DFT results

Within PBEsol+DMFT, PtNiSi₄ in No. 166 is found to have an electronic heat capacity coefficient γ of 4.380 mJ/(mol K²).
Within PBEsol+DMFT, CoPdP(100) in No. 129 (film 5.3 angstroms in thickness) is found to have an electronic heat capacity coefficient γ of 4.503 mJ/(mol K²).
CoPt₄Ni in No. 123 (+2.25% [100] uniaxial strain) was studied in PBEsol+DMFT, where its electronic heat capacity coefficient γ equals 70.98 mJ/(mol K²).
NbWCo10 in P312 (at 4.5 GPa) was studied in PBEsol+DMFT, where its electronic heat capacity coefficient γ equals 83.98 mJ/(mol K²).
Within PBEsol+DMFT, Zr2V2S7Se in Cm is found to have an electronic heat capacity coefficient γ of 63.96 mJ/(mol K²).
Within PBEsol+DMFT, MgZrIrCo in No. 215 is found to have an electronic heat capacity coefficient γ of 9.152 mJ/(mol K²).
Within PBEsol+DMFT, Ti₂AuC in No. 166 is found to have an electronic heat capacity coefficient γ of 9.568 mJ/(mol K²).
Within PBEsol+DMFT, CoPt₄ in No. 166 is found to have an electronic heat capacity coefficient γ of 61.50 mJ/(mol K²).
Within PBEsol+DMFT, Ni₄AgS₈(001) in No. 216 (film 9.6 angstroms in thickness) is found to have an electronic heat capacity coefficient γ of 19.29 mJ/(mol K²).
Cr₅Co₃ in No. 65 was studied in PBEsol+DMFT, where its electronic heat capacity coefficient γ equals 46.776 mJ/(mol K²).
Within PBEsol+DMFT, VPt in P4/mmm (+1.5% biaxial strain in the (100) plane) is found to have an electronic heat capacity coefficient γ of 4.812 mJ/(mol K²).
Within PBEsol+DMFT, WRh₂Cu in No. 139 is found to have an electronic heat capacity coefficient γ of 4.364 mJ/(mol K²).